r²SCAN predicts that NiTiGe in Pnma, no. 62 has a magnetic moment of 0.00 μB per formula unit. r²SCAN predicts that Ca3N2 (calcium nitride) in I4/m, no. 87 (remark: the magnetic order is undecided) has a total magnetization per formula unit of 0.21 μB. r2SCAN+rVV10 gives NHF6 in I-4m2, no. 119 a net magnetic moment of 0.00 μB per formula unit. r2SCAN+rVV10 gives Bi3Ca2Ba3 in P63/mcm, no. 193 a total spin moment of 1.00 μB/formula unit. HSEsol predicts that LiFe5 in P4/mmm, no. 123 (remark: another spin order may be lower) has a total spin moment of 14.62 μB/formula unit. r²SCAN gives Re2WV5Th3Lu5B32 in Pm, no. 6 a magnetic moment of 0.02 μB/formula unit. r2SCAN+rVV10 gives orthorhombic potassium thioantimonate a total spin moment of 0.00 μB per formula unit. r²SCAN predicts that bytízite (Cu3SbSe3) has a net moment per formula unit of 0.00 μB. r2SCAN+rVV10 gives Ag2Ba3Li2KPo2Te6 in Cmm2, no. 35 a magnetic moment per formula unit of 0.00 μB. r2SCAN+U predicts that V2Fe2RbO8 in P-1, no. 2 has a total spin moment of 0.00 μB per formula unit. HSE06 gives Pd6Pt2Mn in C2/m, no. 12 (remark: not the ground state) a magnetic moment per formula unit of 7.42 μB. r²SCAN predicts that Al13Zn2Cu3Mo6 in Pmmm, no. 47 has a total spin moment of 0.00 μB per formula unit. r²SCAN gives Au2SrRa4O8 in I4/mmm, no. 139 a magnetic moment per formula unit of 0.00 μB. HSE06 predicts that InMoO4 in I41md, no. 109 (remark: another spin order may be lower) has a magnetic moment per formula unit of 1.00 μB. r2SCAN+rVV10 predicts that Sn2TeS3Cl2 in P1, no. 1 has a net moment of 0.00 μB/formula unit. r2SCAN+U gives CrMnF4 in P-1, no. 2 (remark: the magnetic order is undecided) a total magnetic moment of 4.00 μB/formula unit. GGA-PBEsol gives Nb2Mn2Ba4O11 in I4/mmm, no. 139 a total spin moment of 0.00 μB/formula unit. r²SCAN gives HfMnSb2 in P-3m1, no. 164 a magnetic moment of 3.92 μB/formula unit. r²SCAN predicts that jeppeite (potassium hexatitanate) has a net magnetic moment of 0.00 μB per formula unit. r²SCAN predicts that ThMgCu2Se4 in Pm, no. 6 has a magnetic moment per formula unit of 0.00 μB. r2SCAN+rVV10 predicts that AmCsS4 in P4/nbm, no. 125 has a magnetic moment per formula unit of 6.0 μB. r²SCAN gives Cu5Au4Co in P3m1, no. 156 (remark: another spin order may be lower) a total magnetization per formula unit of 1.98 μB. r2SCAN+rVV10 predicts that Cu5K2Te5 in Cmcm, no. 63 has a net moment of 0.00 μB/formula unit. r²SCAN gives Hg3Y in Pm-3m, no. 221 a total magnetic moment per formula unit of 0.00 μB. GGA-PBE predicts that Sn2Mn3V2Ta in Amm2, no. 38 (remark: another spin order may be lower) has a magnetic moment of 4.57 μB/formula unit. r²SCAN gives Zn2Cd2La in I4/mmm, no. 139 a net moment per formula unit of 0.00 μB. optB88-vdW+U gives RhCu2Cl6 in R-3, no. 148 (remark: another spin order may be lower) a magnetic moment of 1.01 μB/formula unit. r²SCAN gives SnInTi6 in Pm-3, no. 200 a total magnetic moment of 6.97 μB/formula unit. r2SCAN+U predicts that Sr5Fe2MoO12 in R3 (remark: the magnetic order is undecided) has a net magnetic moment of 8.0 μB per formula unit. GGA-PBEsol predicts that ZrMn2Ge2 in I4/mmm, no. 139 has a total spin moment of 4.08 μB/formula unit. r²SCAN predicts that NiMgSc3 in P21/m, no. 11 has a total spin moment of 0.00 μB per formula unit. r²SCAN gives AlSiC2 in P-4m2, no. 115 a total magnetic moment per formula unit of 0.00 μB.